Calculated properties

Compound & Space group & Theory & Shear elastic modulus [GPa] & Modulus of elasticity in tension [GPa] & Poisson ratio (ν) & Density [g/cc] & Bulk modulus −V(∂P/∂V) [GPa] & Elastic anisotropy (universal index) \\
\hline
Cs2TlBiF6 & Fm-3m & r2SCAN & 9.9 & 27.0 & 0.36 & 5.61 & 32.7 & 4.9 \\